{"compound": "C8H5N4NaO4", "space_group": "P-1", "method": "r2SCAN+rVV10", "energy above hull [meV/atom]": 246, "cohesive energy [eV/atom]": 5.19, "density [g/cm³]": 1.65}
{"compound": "(0001)-oriented ZnCuSrBa surface", "space_group": "R3m", "system": "terminated by Ba over CuZn and, on the other side, terminated by Sr over CuZn", "method": "r2SCAN+rVV10", "mean surface energy [J/m²]": 0.31, "cleavage energy [meV/Å²]": 38.2, "mean tensile surface stress averaged over directions [N/m]": -0.3}